Calculated properties

According to r2SCAN meta-GGA, RaMn2N2 (space group P-3m1) has a total magnetic moment per atom of 0.00 Bohr magnetons per atom.